CaVO(AsO4) (P21) was studied in r²SCAN shifted to the HSE06 gap, where its n_∞ equals 2.16, its electronic contribution to the dielectric constant equals 4.68, its real refractive index (589 nm) equals 2.89, its long-wavelength birefringence equals 0.907, its Δn at 589 nm equals 2.403 and its threshold energy for direct absorption of 1 per micrometer equals 2.33 eV.